DFT results

Crystal; Symmetry; Functional; Result
WC-type molybdenum phosphide; -; rSCAN; "volume of the conventional unit cell 28.81 Å³; number of formula units Z 1"
TmAu2; I4/mmm; rVV10; "conventional cell volume (6 atoms) 126.3 Å³; volume per atom 21.05 Å³"
stibivanite (VSb2O5); C2/c; r²SCAN+U; "volume of the conventional unit cell 484.5 Å³; number of atoms in the cell 32; volume per atom 15.14 Å³"
Pt3Fe; R-3m; GGA-PBEsol; volume of the unit cell (hexagonal axes, Z = 3) 171.2 Å³
Al2SbAs; I-42d; r²SCAN; "volume of the unit cell 415.7 Å³; number of atoms in the cell 16"
MgGa2GeN4; Pmn21; r²SCAN; unit cell volume (Z = 2) 184.6 Å³
Sr3Ga2O6; R-3c; GGA-PBEsol; "cell volume (hexagonal axes) 1008 Å³; number of formula units Z 6; volume per atom 15.27 Å³"
M-yttrium tantalate; C2/c; GGA-PBEsol; "conventional cell volume 289.9 Å³; number of atoms in the cell 24"
Cd2SnSiAs4; Ama2; PET-OMAD-S (machine-learned potential); cell volume V (32 atoms) 829.9 Å³
BaAs2B2O7; R32; MS-PBEl; "unit cell volume (hexagonal axes) 478.7 Å³; number of formula units Z 3; volume per atom 13.30 Å³"
Y2Sc2Se3S; Pm; mBEEF; "unit cell volume 174.2 Å³; number of formula units Z 1"
(NH4)7SbH4(TeBr6)4; P-43m; HSE06+D3; "unit cell volume 1222 Å³; number of formula units Z 1"
Pd6InGe; Fmmm; GGA-PBEsol; "volume of the unit cell 484.4 Å³; number of formula units Z 4; volume per atom 15.14 Å³"
Sc4Pt3Ge; Pmm2; PET-OMat-S (machine-learned potential); "unit cell volume 152.8 Å³; number of atoms in the cell 8"
Ru4Rh5; I4/mmm; r²SCAN; "volume of the conventional unit cell (Z = 2) 245.3 Å³; volume per atom 13.63 Å³"
ZnCd5O6; P31m; SevenNet-l3i5 (machine-learned potential); cell volume V (12 atoms) 194.8 Å³
Sn4Ge2SeS5; Cm; GGA-PBEsol; "conventional cell volume 543.9 Å³; number of atoms in the cell 24"
Cu4IBr3; P-43m; r²SCAN+rVV10; "unit-cell volume 186.4 Å³; number of atoms in the cell 8"
SrNiIrGaGe; P4/nmm; r²SCAN; volume of the conventional unit cell (10 atoms) 181.9 Å³
Y5S6; C2/m; GGA-PBEsol; "conventional cell volume (22 atoms) 482.8 Å³; volume per atom 21.95 Å³"
HfB (hafnium monoboride); Cmcm; r²SCAN; "unit cell volume 103.3 Å³; number of formula units Z 4; volume per atom 12.91 Å³"
Ca2CrV2O9; P21; PBE+U; "unit cell volume 373.2 Å³; number of formula units Z 2"
Sr2Pt3AuSb4; P-4m2; r²SCAN; "cell volume 238.7 Å³; number of atoms in the cell 10; volume per atom 23.87 Å³"
LuFe10P2; P4/nmm; GGA-PBE; "cell volume V 314.3 Å³; number of atoms in the cell 26"
WAs2; P-6m2; SCAN; "volume of the conventional unit cell 56.25 Å³; number of atoms in the cell 3"
Ni4PbO8; R-3m; PBE+U; "cell volume V (hexagonal axes) 505.0 Å³; number of atoms in the cell 39"
CdZnAl2In2O8; Cm; r²SCAN+rVV10; "unit-cell volume (28 atoms) 324.1 Å³; volume per atom 11.58 Å³"
MgSnO3 (magnesium metastannate); R3c; HSEsol; "volume of the conventional unit cell (hexagonal axes, Z = 6) 325.5 Å³; volume per atom 10.85 Å³"
ZrNi5Al4; P4/mmm; r²SCAN; "unit-cell volume 125.7 Å³; number of atoms in the cell 10; volume per atom 12.57 Å³"
NaBiSe2; P4/mmm; GGA-PBE; "unit-cell volume 105.8 Å³; number of atoms in the cell 4"
TiNiGe; P-6m2; MS-B86bl; "unit cell volume 41.05 Å³; number of atoms in the cell 3"
KNaCdSn; F-43m; GGA-PBEsol; "unit cell volume 416.8 Å³; number of atoms in the cell 16"